First-principles data

When Co<sub>2</sub>TiGa (space group Fm-3m) is calculated with r2SCAN meta-GGA, the spin polarisation of the current, negative for the minority spin is 0.00 %, the lowest plasma frequency of any direction is 3.80 eV, the highest plasma frequency of any direction is 3.80 eV, the resistivity times mean free path is 18.1 10⁻¹⁶ Ω m², the resistivity times mean free path, along the best axis is 18.1 10⁻¹⁶ Ω m² and the resistivity times mean free path, along the worst axis is 18.1 10⁻¹⁶ Ω m².